Calculated properties

Compound, Symmetry, System, Functional, Remark, Result, lab value
Sc6Rh8Ir8Ge7, No. 225, -, r2SCAN, -, formation enthalpy -0.74 eV per atom, -
cubic DyH2 (111)/cubic InSb (110) stack, -, -, r2SCAN+rVV10, this method failed a lab check: work of separation, ideal work of separation 1.19 J m-2, -
BaAg2GeSe2S2, No. 5, conduction-band electrons, r2SCAN + SOC, "The undoped crystal's own electrons and holes change the coefficient by 10 μV/K or more up to 10¹⁸ per cm³ at 900 K, and the second set's often at heavier doping and lower temperature too. Those values hang on the gap, and on giving electrons and holes the same relaxation time. r2SCAN usually makes a gap too narrow. HSE06 gives these bands a gap of 1.29 eV", maximum power factor divided by relaxation time at 300 K 5.0 ×10¹⁰ W/(m K² s); maximum power factor divided by relaxation time at 600 K 14 ×10¹⁰ W/(m K² s); maximum power factor divided by relaxation time at 900 K 25 ×10¹⁰ W/(m K² s), -
CoNi, No. 5, -, r2SCAN, "metallic, and in good metals electrons carry most of the heat", Pugh ratio (K/G) 2.46; P-wave velocity V_P 6.10 km/s; transverse speed of sound 3.13 km/s; mean acoustic wave velocity 3.51 km/s; θ_D 476 K; minimal lattice thermal conductivity (k_min) 1.4 W/mK, -
SrPb2PuO6, No. 12, -, r2SCAN+U, -, calculated band gap 1.70 eV, -
YNbO4, No. 12, -, PBEsol, without LO-TO splitting, highest phonon wavenumber at q = 0 (without LO–TO splitting) 840 cm⁻¹, "YNbO4 (M fergusonite (monoclinic), C2/c): highest zone-centre phonon = 832 cm⁻¹ (Raman-active modes only, Raman spectroscopy)"
NaTlMnCl5, C2/c, -, r2SCAN+U+rVV10, -, Mn local moment 3.72 Bohr magnetons, -
ZnBr2, No. 142, "oxygen atom occupying a bromine lattice site (O_Br), crystallographic site 16d, x/a = 0, y/b = 0.25, z/c = 0.0", r2SCAN+rVV10 with HSE06 band edges, -, zero-phonon line (ZPL) for electron capture at q = 0 2.62 eV; reorganisation energy λ for electron capture by a centre of charge 0 0.61 eV; average vibrational quantum for electron capture by a centre of charge 0 31 meV; PL peak position for radiative electron capture by the 0 charge state 2.01 eV, -
SrZrO3/PbZrO3 on LaInO3(001), -, -, a dielectric-dependent hybrid + SOC, -, valence band lineup (SrZrO3 measured from PbZrO3) -1.298 eV; calculated band gap of SrZrO3 5.917 eV; calculated band gap of PbZrO3 3.536 eV, -
ZnO (000-1) covered by NiZn, -, -, r2SCAN, -, areal energy density of the interface 1.40 J m-2, -
Ti4Ru5Ge, No. 123, -, r2SCAN, -, avg. Bader charge (Ti) 1.46 e; avg. Bader charge (Ru) -1.22 e; avg. Bader charge (Ge) 0.25 e, -
Sr6Ca2MnFe7O24, No. 35, -, HSE06, -, calculated single-spin-channel band gap 1.75 eV, -